Simulation summary

We ran DFT (PBEsol) on C$_2$CrLa (#38) (remark: other calculations of this phase find no net moment) and found that its net magnetic moment is 1.25 μB per formula unit. We ran hybrid DFT (HSE06) on Al$_2$C$_3$Ga$_2$ (#166) and found that its net magnetic moment is 0.00 μB per formula unit. We ran r²SCAN+rVV10 on AgBi3 (Imm2) and found that its net magnetic moment is 0.00 μB per formula unit. When Ca4CuGa3 (Pmm2) is calculated with r²SCAN+rVV10, the net magnetic moment is 0.00 μB per formula unit.